Computed values

We ran r²SCAN on Mn₉YSi₂ (I4₁/amd) and found that its volume per atom is 15.0 A^3/atom.